formula & symmetry & functional & result \\
\hline
IrCoO4 & #65 & r2SCAN & total magnetic moment per atom 0.0 Bohr magnetons per atom \\
TiIrRhPt & Pmmm & SCAN & average DOS within approximately ±0.2 eV of the Fermi level 0.382 states/eV per atom; mean Fermi speed 5.843 10⁵ m/s \\